Task: estimate the r2SCAN+D3(BJ) result for Ge2Sn2S5Se3 (space group P3m1, no. 156) (at 2 GPa).
Answer: calculated smallest direct gap 0.943 eV

Q: What does HSE12 give for the (100) LaAg2Sn2 surface (space group I4/mmm, no. 139) (6.8 Å film)?
A: The work function is 3.82 eV.

Q: What does r2SCAN+U give for YCrTeO6 (space group P-31c, no. 163)?
A: The rms displacement at 298 K (Y, c) is 0.060 Å, the rms displacement at 298 K (Y, perpendicular to c) is 0.070 Å, the rms displacement at 298 K (Cr, c) is 0.067 Å, the rms displacement at 298 K (Cr, perpendicular to c) is 0.054 Å, the rms displacement at 298 K (Te, c) is 0.059 Å and the rms displacement at 298 K (Te, perpendicular to c) is 0.051 Å.

Task: estimate the r2SCAN+rVV10 shifted to the HSE06 gap result for Na3LaS3 (space group R-3, no. 148).
Answer: refractive index at 589 nm (across c) 2.13 and refractive index at 589 nm (along c) 2.10

Task: estimate the r2SCAN result for YAgOS (space group R-3m, no. 166).
Answer: energy above hull 69 meV/atom, cohesive energy 5.37 eV/atom and density 5.85 g/cm³

Q: What does r2SCAN+U give for Sr5Mn3O12F (space group P63/m, no. 176)?
A: The rms displacement along one axis at 0 K (Sr) is 0.042 Å, the rms displacement along one axis at 0 K (Mn) is 0.040 Å, the rms displacement along one axis at 0 K (O) is 0.065 Å and the rms displacement along one axis at 0 K (F) is 0.074 Å.

Q: What does r2SCAN give for La2Ni3RuSi4 (space group P-4m2, no. 115)?
A: The elastic constant (C11) is 247 GPa, the elastic constant (C12) is 76.6 GPa, the elastic constant (C13) is 95.8 GPa, the elastic constant (C33) is 182 GPa, the elastic constant (C44) is 98.9 GPa and the elastic constant (C66) is 72.1 GPa.

Task: estimate the PBEsol result for Y2ZrN3 (space group P-3m1, no. 164) (at 12 GPa) (remark: without LO-TO splitting).
Answer: highest zone-center phonon 546 cm-1

Q: What does PBEsol give for PbSnO3 (space group R-3, no. 148) (on the lattice of CdSnO3)?
A: The lowest optical phonon at the zone centre (negative if imaginary) is 100.9 cm⁻¹.

Q: What does r2SCAN give for MgNiPdSn (space group F-43m)?
A: The unscreened plasma energy of free electrons is 6.88 eV, the lowest plasmon is 14.59 eV, the sunlight absorbed by an opaque piece is 38 %, the daylight through a 10 nm film is 39 % and the mean interband ε2 from 800 to 2500 nm is 4.1.

Task: estimate the Boltzmann equation in r2SCAN+rVV10 result for MgZnTe2 (space group P-4m2, no. 115).
Answer: share of the lattice thermal conductivity that is tunnelling between modes at 300 K by the Boltzmann equation in r2SCAN 0.38 %, ratio of the best direction's lattice thermal conductivity to the worst's at 300 K by the Boltzmann equation in r2SCAN 1.17, lattice thermal conductivity in its worst direction at 300 K by the Boltzmann equation in r2SCAN 10.64 W/(m K), mean width of the phonons, as a share of their frequency, at 300 K by the Boltzmann equation in r2SCAN 0.93 % and mean lattice thermal conductivity at 300 K by the Boltzmann equation in r2SCAN 11.81 W/(m K)

Q: What does r2SCAN+U and HSE06 give for Mn2FeNbO6 (space group R3, no. 146) (remark: signs depend on the cell's orientation)?
A: The piezoelectric strain coefficient (d11) is -1.2 pC/N, the piezoelectric strain coefficient (d14) is 4.3 pC/N, the piezoelectric strain coefficient (d15) is 27.3 pC/N, the piezoelectric strain coefficient (d22) is 7.5 pC/N, the piezoelectric strain coefficient (d31) is -1.0 pC/N and the piezoelectric strain coefficient (d33) is 13.0 pC/N.

Task: estimate the r2SCAN result for Ga2S3 (space group Imm2) (at 600 K).
Answer: lattice thermal conductivity 6.1 W/(m K), isotopically pure lattice thermal conductivity 6.1 W/(m K), lattice thermal conductivity in 100 nm grains 4.1 W/(m K), lattice thermal diffusivity 3.3 mm²/s, isochoric heat capacity 1.83 MJ/(m³ K) and heat capacity weighted anharmonic linewidth percent of frequency 2.3

Q: What does r2SCAN give for Y4O (space group Pm-3m, no. 221)?
A: The formation energy is -1.16 eV/atom.

Q: What does r2SCAN + spin-orbit coupling give for TeSe3O (space group P1) (remark: The undoped crystal's own electrons and holes change the coefficient by 10 μV/K or more up to 10¹⁸ per cm³ at 900 K, and the second set's often at heavier doping and lower temperature too. Those values hang on the gap, and on giving electrons and holes the same relaxation time. r2SCAN usually makes a gap too narrow. HSE06 gives these bands a gap of 1.97 eV)?
A: The undoped carriers of each sign (900 K) is 6.2e+16 per cm³.

Task: estimate the HISS result for CaMnRuSi2 (space group I-4m2, no. 119) (spins parallel).
Answer: calculated band gap 0.00 eV

Q: What does r2SCAN give for Hf6Al6N (space group Fd-3m, no. 227)?
A: The rms displacement along one axis at 0 K (Hf) is 0.029 Å, the rms displacement along one axis at 0 K (Al) is 0.049 Å and the rms displacement along one axis at 0 K (N) is 0.054 Å.

Task: estimate the r2SCAN result for N substituting for O in SrB2MnO6 (space group R-3) (1 in 24).
Answer: net spin moment of the cell 11 μB and largest spin moment on one atom 2.674 μB

Task: estimate the PBEsol result for YbAg2P2 (space group P-3m1) (on the lattice of YbZn2P2).
Answer: calculated band gap 0.00 eV

Q: What does r2SCAN+rVV10 give for CsAg2ReBr8 (space group P-1, no. 2)?
A: The resistivity times mean free path along worst axis is 352 ×10⁻¹⁶ Ω m² and the spin polarisation of current is -4 %.

Q: What does r2SCAN give for Rb4LiCu3F12 (space group I4/mmm, no. 139)?
A: The electron mass (in the ab plane) is 0.51 m_e.

Q: What does r2SCAN+rVV10 with HSE06 band edges give for an arsenic vacancy defect in HgInAsSe (space group R3m, no. 160) (in the growth that favours it most) (remark: further charges may be stable)?
A: The formation energy with Fermi level in mid gap is 1.90 eV.

Task: estimate the r2SCAN result for Ca3Mg7Al2 (space group R-3m, no. 166).
Answer: width of hyperbolic range 0.00 eV and mean interband ε2 from 800 to 2500 nm 55

Q: What does HSE06 give for Sr6TeS4Se (space group C2/m) (at 0.5 GPa)?
A: The longest distance from S to its first shell of neighbours is 3.123 Å and the change in volume is -1.053 %.

Task: estimate the PBEsol result for AgPd4Sn (space group F-43m, no. 216).
Answer: density of states within about 0.4 eV of the Fermi level 0.617 states/eV per atom

Task: estimate the rev-vdW-DF2 result for Mg5HgO6 (space group C2/m, no. 12) (remark: doubtful).
Answer: hole mass (harmonic mean over directions) 2.466 m_e

Task: estimate the r2SCAN+rVV10 result for alpha-Sb5O7I.
Answer: field gradient Vzz (I) 5.38 ×10²¹ V/m², field gradient's asymmetry (I) 0.45, quadrupole coupling size (I) 89.5 MHz and highest NQR line (I) 25.9 MHz

Task: estimate the r2SCAN result for Sc2Mn2Ni15 (space group R-3m, no. 166).
Answer: quadrupole coupling size (Mn) 32.9 MHz and highest NQR line (Mn) 9.87 MHz

Q: What does DD-RSH-CAM give for interstitial Zr in Zr3SiO8 (space group I-42m) (remark: further charges may be stable)?
A: The transition level above valence band (+1/0) is 5.73 eV and the transition level below conduction band (+1/0) is 1.02 eV.

Task: estimate the PET-OMat-S (machine-learned potential) result for In2AlGaTe4 (space group P1, no. 1).
Answer: shear modulus (Hill average) 7.08 GPa, Young's modulus (Hill average) 17.61 GPa, Poisson's ratio (Hill average) 0.244, longitudinal speed of sound in a polycrystal 2.002 km/s, transverse speed of sound in a polycrystal 1.164 km/s and elastic Debye temperature 119.6 K

Q: What does r2SCAN with HSE06 band edges give for a zinc antisite on the strontium site in tetragonal Sr2ZnMoO6 (in the growth that favours it most)?
A: The formation energy with Fermi level at valence band top (charge +3) is -0.74 eV, the formation energy with Fermi level at valence band top (charge +2) is 0.22 eV, the formation energy with Fermi level at valence band top (charge 0) is 2.48 eV and the formation energy with Fermi level at valence band top (charge -2) is 10.09 eV.

Task: estimate the HSE06 result for Hg3Be2Se4Te (space group Imm2, no. 44).
Answer: calculated smallest direct gap 0.638 eV